Sr5Ge5Si2 (space group C2/m) / r2SCAN / wavelength at the reflectance minimum: 560 nm / reflectivity at the dip: 38 %
Ca5PaN5 (space group C2/m) / r2SCAN / average net Bader charge per Ca atom: 1.41 e / average net Bader charge per Pa atom: 2.48 e / average net Bader charge per N atom: -1.90 e